First-principles data

formula; space group; case; method; remark; result; expt.
Fe2SeS2; #2; -; r²SCAN+rVV10; -; "maximum on-site magnetic moment 3.24 Bohr magnetons; spontaneous magnetization 0.06 T; magnitude of the spin polarisation P at the Fermi energy 44 %; ferromagnetic stabilization energy relative to the lowest competing magnetic order -275 meV per magnetic atom"; -
Au5Ca4Si2; #10; -; r2SCAN; -; "ħω_p (intraband, unscreened) 3.77 eV; lowest bare plasma energy over all polarisations 3.20 eV; first (lowest) plasmon energy 11.37 eV; LSPR quality factor −ε′/ε″ (λ = 633 nm) 0.91; αs (opaque sample) 40 %; daylight transmittance of a 10 nm film 43 %"; -
Ni5LaSi2; #71; -; r2SCAN; -; "modulus of rigidity 66.6 GPa; Young's modulus E 173 GPa; ν 0.30; theoretical density 7.31 g/cm3; modulus of hydrostatic compression 144 GPa; universal anisotropy factor AU 0.62"; -
FeRh4Zn3; Pmmm; -; r2SCAN; -; "electron occupation of the 3d subshell per iron atom 6.4; mean energy of the filled iron 3d states measured from the Fermi level -3.74 eV; electron occupation of the 4d subshell per rhodium atom 8.6; mean energy of the filled rhodium 4d states measured from the Fermi level -2.17 eV; electron occupation of the 3d subshell per zinc atom 10; mean energy of the filled zinc 3d states measured from the Fermi level -6.77 eV"; -
La2Sn; I4/mmm; -; r2SCAN; -; "CIELAB lightness L* 79; CIE 1976 a* coordinate 2; yellowness (b*) -2; CIE 1976 a,b chroma 3"; -
AuNbHf2; #123; -; r2SCAN; -; "CIELAB lightness L* 78; CIE 1976 a* coordinate 1; yellowness (b*) 5; CIE 1976 a,b chroma 5"; -
Ir2NiMg; #12; -; r2SCAN; -; "Im ε_inter at ħω = 3 eV 15; Im ε_inter at ħω = 5 eV 5.5"; -
IrCr5V6; #71; -; r2SCAN; -; "mean V Bader volume 10.9 Å^3; mean Cr Bader volume 13.5 Å^3; mean Ir Bader volume 21.7 Å^3"; -
AgY2Cd; #225; -; r2SCAN; -; "elastic constant C44 38.97 GPa; ν_VRH 0.313; polycrystalline longitudinal sound velocity 3.976 km/s; isotropic aggregate VS 2.075 km/s; elastic-constant Debye temperature TD 236.5 K"; -
Ru3TaSc2; #65; -; r2SCAN; -; "C44 78.9 GPa; C55 77.8 GPa; C66 131 GPa"; -
ordered W0.5Mo0.5Se2; #187; 4f core orbital of tungsten, reference: tungsten, in space group 229; r2SCAN; -; "binding energy below the valence band edge 31.80 eV; shift in binding energy 0.40 eV; initial-state contribution to the core-level shift 0.30 eV; final-state screening contribution to the chemical shift 0.10 eV"; -
Pd4Sc3Ge2Si2; #71; -; r2SCAN; -; "Ge quadrupolar coupling constant CQ (absolute value) 47.7 MHz; position of the highest-frequency peak in the germanium NQR spectrum 7.94 MHz; zz component of the Si electric-field-gradient tensor in its principal axis system 2.31 ×10²¹ V/m²; EFG asymmetry parameter η at the Si site 0.58"; -
calcium oxalate; #53; -; r2SCAN; -; "ion-clamped dielectric constant 2.22; phonon contribution to the static permittivity 2.08; refr. index 1.49; optical anisotropy Δn 0.131; reflectance in the transparent region below the gap 0.039; αel 7.55 Å³ per formula unit"; -
Pm-3m NdCd(100)/I41/amd HfSiO4(101); -; -; r²SCAN+rVV10; this method failed a lab check: work of separation; work of interfacial separation 1.86 J/m^2; -
Fe2ZrSi2; #139; -; r2SCAN; -; "theoretical density 6.04 g/cm3; energy relative to competing phases -18 meV/atom; electronic DOS g(EF) 0.51 per eV per atom"; -
A15 IrMo3; -; -; LDA; -; lowest zone-center optical phonon frequency (negative if imaginary) 89.41 cm-1; -
GaCsHP3O10; #29; -; r2SCAN; -; "energy above the convex hull 0.0 meV/atom; cohesive energy (E_coh) 5.05 eV atom⁻¹; theoretical density 3.28 g/cm3"; GaCsHP3O10 (orthorhombic): density = 3.302 g/cm³ (calculated from X-ray cell)
CaFe2O4-type Dy2BaS4; -; -; r²SCAN+rVV10; -; "one-dimensional rms displacement of Ba atoms at 0 K 0.038 Å; one-dimensional rms displacement of Dy atoms at 0 K 0.034 Å; one-dimensional rms displacement of S atoms at 0 K 0.051 Å"; -
Cu2LuMg; #225; -; LDA; -; "DOS within ~0.2 eV of EF 0.686 states/eV per atom; mean Fermi speed 5.287 10⁵ m/s"; -
HfZrPtS6; P3m1; +0.75% biaxial strain in the (0001) plane; HSE06+D3(BJ); -; lowest zone-center optical phonon frequency (negative if imaginary) 29.26 cm-1; -
indium(III) bromide; #148; Se_Br center; r²SCAN+rVV10 with HSE06 band edges; -; "ε(3+/+) − Ev 0.61 eV; Ec − ε(3+/+) 3.20 eV; ε(+/0) − Ev 1.21 eV; Ec − ε(+/0) 2.59 eV; ε(0/-) − Ev 2.06 eV; Ec − ε(0/-) 1.75 eV"; -
V3CrSe6; #2; -; r2SCAN; -; "average phonon frequency 163 cm-1; ΘD from the first moment of the phonon DOS 312 K; maximum phonon gap 0 cm-1; zero-point energy (ZPE) 30.3 meV/atom; constant-volume specific heat capacity at 298 K 0.347 J/g·K"; -
cadmium phosphite; #148; temperature: 600 K; r2SCAN; -; "a-axis lattice thermal conductivity 1.2 W/m·K; b-axis lattice thermal conductivity 1.2 W/m·K; c-axis lattice thermal conductivity 1.3 W/m·K"; -
ordered In0.5Al0.5N; #156; -; HSE06; -; "calculated direct gap Eg^dir 2.16 eV; theoretical density 5.49 g/cm3; energy relative to competing phases 166 meV/atom"; In0.5Al0.5N (alloy, wurtzite, P63mc): optical gap = 2.56 eV (film, sputtered on sapphire, degenerate n-type 10^20-10^21 cm-3, Burstein-Moss shifted)